{"compound": "Cs₂TiSe₃", "space_group": "No. 63", "method": "HSE06", "cell volume (24 atoms) [Å³]": 853.3}
{"compound": "AuTlSe₂", "space_group": "No. 5", "method": "PBEsol", "cell volume [Å³]": 217.1, "number of atoms in the cell": 8, "volume per atom [Å³]": 27.14}
{"compound": "Ra₂AsBr", "space_group": "No. 166", "method": "r2SCAN+rVV10", "cell volume (hexagonal axes, 12 atoms) [Å³]": 499.6}
{"compound": "SbI₂", "space_group": "No. 227", "method": "r2SCAN+rVV10", "cell volume [Å³]": 2371, "number of atoms in the cell": 48}